When MgCd2S2Te in P3m1 is calculated with DFT (r2SCAN), the unit cell volume is 165.9 Å³ and the number of atoms in the cell is 6.
We ran r2SCAN+rVV10 on LiPbP in P63/mmc, hexagonal and found that its conventional cell volume is 123.9 Å³ and its number of formula units Z is 2.
We ran hybrid DFT (HSE06) on KLuS2 (potassium lutetium sulfide) in R-3m, rhombohedral and found that its unit-cell volume (hexagonal axes) is 299.5 Å³ and its number of atoms in the cell is 12.
When KNbMo2Se6 in P-62m, hexagonal is calculated with DFT (r2SCAN), the volume of the unit cell (10 atoms) is 256.9 Å³.
We ran GFN1-xTB (tight binding) on GaN (gallium nitride) and found that its volume of the conventional unit cell is 51.84 Å³ and its number of atoms in the cell is 4.
We ran mBEEF on Ti2TaAl3 in Cmmm, orthorhombic and found that its volume of the unit cell is 190.8 Å³ and its number of formula units Z is 2.
We ran DFT (r2SCAN) on ZrHfO4 in P21/c and found that its unit cell volume (12 atoms) is 152.5 Å³.
When PdIn2 in I4/mcm, tetragonal is calculated with DFT-PBEsol, the unit cell volume is 240.2 Å³ and the number of atoms in the cell is 12.
We ran PET-OMAD-S (machine-learned potential) on Hg2Zn2STe3 in Pm, monoclinic and found that its conventional cell volume (8 atoms) is 230.5 Å³.
We ran PBE+D3(BJ) on PtSe2 (platinum diselenide) in Pa-3, cubic and found that its cell volume (12 atoms) is 233.7 Å³ and its volume per atom is 19.48 Å³.
We ran WC on NbRu5 in P-62m, hexagonal and found that its cell volume is 84.31 Å³ and its number of atoms in the cell is 6.
We ran r2SCAN+U on NiV2O5 in C2/c, monoclinic and found that its volume of the unit cell is 382.1 Å³, its number of atoms in the cell is 32 and its volume per atom is 11.94 Å³.
We ran DFT (r2SCAN) on Ti4AgZn in P4/mmm, tetragonal and found that its volume of the unit cell is 99.46 Å³ and its number of atoms in the cell is 6.
When Tl4Pt2S2TeSe in Cm is calculated with DFT-PBEsol, the unit cell volume is 507.5 Å³ and the number of atoms in the cell is 20.
When double perovskite MgLa2PtO6 is calculated with DFT (r2SCAN), the cell volume V is 249.6 Å³ and the number of formula units Z is 2.
We ran PET-MAD-S 1.6 (machine-learned potential) on Nb8Mo in I4/mmm, tetragonal and found that its unit cell volume (18 atoms) is 323.4 Å³.
We ran PET-MAD-S 1.6 (machine-learned potential) on ZrTi2Ru3 in P4/mmm and found that its cell volume (6 atoms) is 93.33 Å³.
When Ti2Nb6O11 in C2/m, monoclinic is calculated with r2SCAN+U, the volume of the conventional unit cell is 470.8 Å³ and the number of atoms in the cell is 38.
We ran DFT (r2SCAN) on HfZr2Fe5Co in P-3m1, trigonal and found that its unit cell volume is 263.9 Å³, its number of atoms in the cell is 18 and its volume per atom is 14.66 Å³.
When Cu2MgSiO4 in P-3m1, trigonal is calculated with DFT-PBE, the cell volume (Z = 1) is 88.32 Å³.
When ZrSe2 (zirconium diselenide) in P63mc, hexagonal is calculated with optB86b-vdW, the unit cell volume (6 atoms) is 153.5 Å³ and the volume per atom is 25.58 Å³.
We ran B3LYP on CsKPdGe2 in P-6m2, hexagonal and found that its cell volume is 228.7 Å³ and its number of atoms in the cell is 5.
When ThCu4In in F-43m, cubic is calculated with DFT (r2SCAN), the unit-cell volume (Z = 4) is 396.5 Å³.
When MgS2 in Pnnm, orthorhombic is calculated with DFT (r2SCAN), the cell volume V is 116.6 Å³, the number of atoms in the cell is 6 and the volume per atom is 19.44 Å³.